Formula; Symmetry; System; Theory; Remark; Result
trigonal SiTe2 (0001)/triclinic HfZrO4 (101) [baddeleyite (-101)] Schottky contact, lattice match 3; -; -; r2SCAN+rVV10 with HSE06 band edges; this method failed a lab check: a barrier's change between two metals on one substrate; "Schottky barrier to the conduction band 2.50 eV; Schottky barrier to the valence band 2.86 eV"
GeTe2F12; Pnnm; -; r²SCAN; -; "Te 5p electron count per atom (filled states) 1.4; occupied Te 5p band center relative to the valence band maximum -3.88 eV; F 2p electron count per atom (filled states) 5.6; occupied F 2p band center relative to the valence band maximum -2.30 eV"
calcium silver bismuth telluride (CaAgBiTe3); P21/m; -; r2SCAN+rVV10; -; electron effective mass 0.32 m_0
gallium sulfide (Ga2S3); I41md; temperature: 300 K; r2SCAN+rVV10; -; "phonon frequency at which cumulative κ_lat reaches 50% of the total 36 cm-1; phonon frequency at which cumulative κ_lat reaches 90% of the total 113 cm-1"
Ca-Cu-Ga compound CaCu3Ga5; Cmcm; -; r²SCAN; -; "CIELAB lightness L* 84; colour parameter a* 1; yellowness (b*) -1; chroma in the CIE L*a*b* colour space 1"
strontium copper silicide (Sr3Cu2Si4); C2/m; -; r²SCAN; -; DOS(E_F) 0.41 per eV per atom
Ca-Pd-Al compound CaPd6Al12; R-3m; -; r²SCAN; -; calculated band gap 0.00 eV
palladium substitution for cobalt at the seven-fold CoSi2(001)/Si(001) interface; -; 1.69 × 10¹⁴ atoms per square centimeter; r²SCAN; "an idealized interface; this method failed its lab check"; electron barrier change due to interface doping, Φ_Bn(doped) − Φ_Bn(clean) -0.05 eV